DFT results

- orthorhombic Na2CaCdSb2 in Pmc2_1, No. 26: r2SCAN+rVV10 unit cell volume 329.9 Å³, number of atoms in the cell 12
- ThMn3Ni2 in P6/mmm: r2SCAN unit cell volume 97.20 Å³, number of formula units Z 1
- tetragonal WO3 in P-42_1m, No. 113: HSE06 unit-cell volume 221.8 Å³, number of formula units Z 4, volume per atom 13.86 Å³
- tetragonal TiWCu in P4/nmm, No. 129: r2SCAN unit cell volume 87.46 Å³, number of formula units Z 2, volume per atom 14.58 Å³
- cubic MgIrPt6 in Fm-3m, No. 225: r2SCAN unit cell volume 480.3 Å³, number of atoms in the cell 32
- rhombohedral Sn3Ge2CPb2 in R3m, No. 160: HSE06 conventional cell volume (hexagonal axes, Z = 3) 691.1 Å³
- Cu2OF2 in Ibam: r2SCAN volume of the unit cell (20 atoms) 220.0 Å³, volume per atom 11.00 Å³
- orthorhombic RbLuW2O8 in Pccm, No. 49: r2SCANh cell volume (Z = 2) 360.5 Å³, volume per atom 15.02 Å³
- CsAuCuTe2 in Cmme: PBEsol volume of the unit cell 624.8 Å³, number of atoms in the cell 20
- alpha-V2O5 in Pmmn: HSEsol volume of the conventional unit cell (Z = 2) 177.2 Å³
- trigonal NaPa2As3 in P-3m1, No. 164: PBE cell volume V 153.8 Å³, number of atoms in the cell 6
- trigonal NaLiTa2O4 in P-3m1, No. 164: PBEsol unit cell volume 81.06 Å³, number of formula units Z 1
- W2MoO9 in Cmmm: PET-OMat-S (machine-learned potential) cell volume 372.0 Å³, number of formula units Z 2
- Cu3MgGaSnO6 in C2: r2SCAN cell volume 282.7 Å³, number of formula units Z 2
- trigonal Y3C2Br in P-3m1, No. 164: optB88-vdW volume of the conventional unit cell (6 atoms) 117.7 Å³
- YSi2NbO8 in I-4: PET-OMat-S+D3(BJ) (machine-learned potential) cell volume (Z = 2) 242.2 Å³
- cubic Li2AgSn in Fm-3m, No. 225: PBE unit cell volume (Z = 4) 278.2 Å³, volume per atom 17.39 Å³
- tetragonal LiCdH2 in P4/mmm, No. 123: PBEsol unit-cell volume (4 atoms) 45.95 Å³
- tetragonal Fe2PtNi in P4/mmm, No. 123: PBEsol unit cell volume 48.53 Å³, number of atoms in the cell 4
- monoclinic Rb2OsO2F4 in C2/m, No. 12: r2SCAN volume of the unit cell (18 atoms) 294.8 Å³, volume per atom 16.38 Å³
- trigonal RbLiHgF6 in P312, No. 149: HSE06 cell volume V (9 atoms) 159.3 Å³
- trigonal ordered In0.5Ga0.5Sb in P3m1, No. 156: PBE cell volume V 133.0 Å³, number of atoms in the cell 4, volume per atom 33.26 Å³
- orthorhombic Fe6Co5Si in Imm2, No. 44: r2SCAN cell volume V (Z = 2) 270.2 Å³, volume per atom 11.26 Å³
- CsCu2Cl3 in Cmcm: PBEsol cell volume V (24 atoms) 611.0 Å³
- B19 TiPd in Pmma: optB88-vdW unit-cell volume 62.49 Å³, number of atoms in the cell 4
- hexagonal Gd3Pt2Tl3 in P-62m, No. 189: r2SCAN cell volume V 194.5 Å³, number of atoms in the cell 8
- hexagonal WSi2 in P6222: r2SCAN+rVV10 cell volume 119.5 Å³, number of formula units Z 3, volume per atom 13.28 Å³
- monoclinic Ru2RhNi in P2/m, No. 10: r2SCAN+rVV10 unit-cell volume 51.28 Å³, number of formula units Z 1
- cubic MnAu3 in Pm-3m, No. 221: PBEsol (remark: not the ground state) unit cell volume (4 atoms) 65.93 Å³
- Sr in Fm-3m: PBEsol unit cell volume (4 atoms) 207.4 Å³, volume per atom 51.86 Å³
- PbSi5 in Fmm2: PET-OMat-S (machine-learned potential) volume of the conventional unit cell 1182 Å³, number of atoms in the cell 48
- rhombohedral Co4CuC4 in R3m, No. 160: r2SCAN conventional cell volume (hexagonal axes) 566.5 Å³, number of formula units Z 6